MACE-MPA-0 (machine-learned potential) predicts that ZrAl8B18 [R-3m, No. 166] (far pair) has a pair binding energy (negative = bound) of 0.163 eV. rMS-RPBEl predicts that Ta9As2Te16 [P1, No. 1] (far pair) (remark: doubtful: it includes the strain energy of another functional's geometry) has a pair binding energy (negative = bound) of 0.364 eV. r2SCAN+rVV10 predicts that Sc6FeRu8Sn3 [Cm] (close pair) (remark: doubtful: it includes the strain energy of another functional's geometry) has a pair binding energy (negative = bound) of 0.136 eV. r2SCAN gives Ru2Co2Cu4Al7Cd [Imm2, No. 44] (middle pair) (remark: doubtful: the reference from which the result counts may be unsound) a pair binding energy (negative = bound) of -0.922 eV. HSE06 gives Rh8Al7Sb [I4/mmm, No. 139] (close pair) (remark: doubtful: it includes the strain energy of another functional's geometry) a pair binding energy (negative = bound) of -0.510 eV. CHGNet 0.3.0 (machine-learned potential) predicts that Mg8PSe7 [Cm, No. 8] (far pair) has a pair binding energy (negative = bound) of 0.024 eV. PET-OMat-S (machine-learned potential) gives SiGe17C2 [Cm, No. 8] (close pair) a pair binding energy (negative = bound) of 0.336 eV.